Calculated properties

| formula | space group | theory | remark | result |
|---|---|---|---|---|
| F6K3Rb2Tl | C2/m, no. 12 | HSE06 hybrid DFT | - | calculated minimum direct band gap 5.30 eV; calculated band gap in the presence of spin-orbit coupling 5.04 eV; calculated minimum direct band gap with spin-orbit coupling 5.04 eV |
| O4PbPu | Pbcm, no. 57 | r2SCAN+U | - | calculated minimum direct band gap 1.22 eV; calculated band gap in the presence of spin-orbit coupling 0.95 eV |
| H2ITb | R-3m, no. 166 | HSE06 hybrid DFT | 4f levels left out | calculated minimum direct band gap 2.66 eV; calculated band gap in the presence of spin-orbit coupling 2.25 eV; calculated minimum direct band gap with spin-orbit coupling 2.59 eV |
| CdCuGaS3 | C222_1, no. 20 | r2SCAN meta-GGA | - | calculated minimum direct band gap 0.98 eV |
| Mg3S4Zn | P-43m, no. 215 | r2SCAN meta-GGA | - | calculated minimum direct band gap 3.58 eV |
| BSe | P-3m1, no. 164 | HSE06 hybrid DFT | - | calculated minimum direct band gap 3.97 eV; calculated band gap in the presence of spin-orbit coupling 2.72 eV |
| Ba2BrO3Sc | P4/nmm, no. 129 | HSE06 hybrid DFT | - | calculated minimum direct band gap 5.21 eV; calculated band gap in the presence of spin-orbit coupling 5.00 eV |
| FeO24P6Ti3 | R3, no. 146 | HSE06 hybrid DFT | - | calculated minimum direct band gap 0.79 eV |